First-principles data

AlHf4N3 (space group P63/mmc) by r2SCAN => Al 3p PDOS at EF (states/eV/Al atom) 0.14, Hf 5d PDOS at EF (states/eV/Hf atom) 0.35, N 2p PDOS at EF (states/eV/N atom) 0.071
KRbSeO3 (space group #164) by r²SCAN shifted to the HSE06 gap => E_onset (direct absorption, α = 1/μm) 5.94 eV, calculated offset of the absorption onset above the band gap 0.24 eV, E_onset (direct absorption, α = 10/μm) 5.98 eV, α_dir(589 nm) 0.00 per μm, ideal solar cell efficiency for a 0.5 μm thick absorber with direct absorption only 0.0 %
GaK6As3 (space group #11) by r²SCAN+rVV10 => effective electron mass at 15° to the a direction 0.18 m_e, conduction-band effective mass at 15° from the normal to the (001) plane 0.20 m_e, electron effective mass me* along the b direction 0.44 m_e
GaCoY3 (space group #12) by r2SCAN => principal component of the electric field gradient at the cobalt site -3.46 ×10²¹ V/m², asymmetry parameter of the electric field gradient at Co 0.46, absolute value of the nuclear quadrupole coupling constant of cobalt 35.2 MHz, highest nuclear quadrupole resonance frequency of cobalt 7.36 MHz, principal component of the electric field gradient at the gallium site -3.03 ×10²¹ V/m², asymmetry parameter of the electric field gradient at Ga 0.28
IrZnSr2O6 (space group #87) by r2SCAN => formation enthalpy -2.01 eV per atom
ScTmO2Te (space group #11) by r2SCAN => formation enthalpy -3.20 eV per atom
Pd2Ba3Sb4 (space group #12) by r²SCAN+rVV10 => lightness in the CIE L*a*b* color space 70, CIELAB a* 3, b* -2, metric chroma C*ab 4
In5CrY (space group #123) by r2SCAN => Re(ε) at 633 nm -6.8, imaginary permittivity ε″ at 633 nm 27
Mg3Sc2La (space group #123) by r2SCAN => density of states at the Fermi energy 0.87 per eV per atom
LiNbO3-type magnesium metastannate, native oxygen interstitial by r²SCAN with HSE06 band edges => ZPL position for electron capture by a center of charge +1 2.85 eV, lattice relaxation energy for electron capture by the +1 charge state 1.30 eV, average phonon energy ⟨ħω⟩ for electron trapping at a defect of charge +1 81 meV, lower bound on the Huang–Rhys factor S for electron capture in charge state +1 15.9, peak photon energy emitted if electron capture by the +1 charge state is radiative 1.56 eV
alpha-ferric oxide by r²SCAN+U => maximum local magnetic moment 3.89 Bohr magnetons, saturation magnetisation μ_0M_s 0.00 T, energetic preference for ferromagnetism over the lowest-lying alternative ordering -254 meV per magnetic atom [experimental value: ordered moment = 4.9 μB (hematite, for Fe, bulk), saturation magnetisation = 0.00276 T (hematite, weak net moment of antiferromagnet)]
In3ZnCa3Ge2 (space group #189) by r2SCAN => unscreened Drude plasma energy 3.40 eV, energy of the lowest-lying plasmon 12.52 eV, solar absorptivity of the opaque material 41 %, luminous transmittance of a 10 nm thick film 15 %, spectral width of the indefinite-permittivity range 0.00 eV, mean imaginary part of the interband dielectric function from 800 to 2500 nm 27
indium(I) sulfide (space group #166) by r²SCAN+rVV10 => shear elastic modulus 14.9 GPa, elastic modulus 39.9 GPa, Poisson's ratio ν 0.34, density 5.89 g/cc, B 40.8 GPa, universal anisotropy 1.5 [experimental value: In2S (phase not stated): density = 5.87 g/cm³]
FeAg2O4 (space group #70) by r2SCAN => ΘCW 127 K
WTiC (space group #14) by r2SCAN => density of states at the Fermi level with spin-orbit coupling 0.25 per eV per atom, cohesive energy with SOC 7.13 eV per atom
AlCd2AgS4 (space group #31) by r²SCAN+rVV10 => magnetization M 0.00 Bohr magnetons per atom